Fe2Si [Cmcm] was studied in r2SCAN, where its cell volume equals 136.7 Å³, its number of atoms in the cell equals 12 and its volume per atom equals 11.39 Å³. Sr2Pd3Al9 [C2/c] was studied in r2SCAN, where its unit-cell volume equals 1007 Å³, its number of formula units Z equals 4 and its volume per atom equals 17.99 Å³. Within r²SCAN+rVV10, Na2NpCl5 [Cmcm] is found to have a unit-cell volume (Z = 4) of 975.4 Å³ and a volume per atom of 30.48 Å³. YAu₃P₂ [Cm] was studied in r²SCAN+rVV10, where its unit-cell volume (72 atoms) equals 1531 Å³. Within r2SCAN, RbCoF₄ [P4/mmm] is found to have a unit cell volume of 93.78 Å³, a number of atoms in the cell of 6 and a volume per atom of 15.63 Å³. Within EAM (force field), C15 ZrFe₂ [Fd3̄m] is found to have a cell volume V of 328.2 Å³, a number of formula units Z of 8 and a volume per atom of 13.67 Å³. TiNbNi2Zn2 [P-3m1] was studied in PET-OMAD-S (machine-learned potential), where its volume of the conventional unit cell (6 atoms) equals 79.14 Å³. Gd₂Mn₂O₇ [C2/m] was studied in PBEsol, where its unit cell volume (Z = 2) equals 317.1 Å³.